orthorhombic CrRaFrF$_{5}$ (Pmmm) / r2SCAN+U+rVV10 / maximum local magnetic moment 3.12 μ_B / J$_{s}$ 0.00 T / energy change from FM to the most stable non-FM ordering -19 meV per magnetic atom
cubic Tc$_{2}$AcKO$_{6}$ (Fm$\bar{3}$m) / r2SCAN+rVV10 / maximum local magnetic moment 1.43 μ_B / J$_{s}$ 0.00 T / energy change from FM to the most stable non-FM ordering -435.5 meV per magnetic atom
tetragonal Fe$_{4}$GeN$_{5}$ (I$\bar{4}$) / r2SCAN / maximum local magnetic moment 3.22 μ_B / J$_{s}$ 0.00 T / energy change from FM to the most stable non-FM ordering -488 meV per magnetic atom
monoclinic Mn$_{3}$Ni$_{2}$F$_{10}$ (C2/m) / r2SCAN+U / maximum local magnetic moment 4.26 μ_B / J$_{s}$ 0.71 T / energy change from FM to the most stable non-FM ordering -31 meV per magnetic atom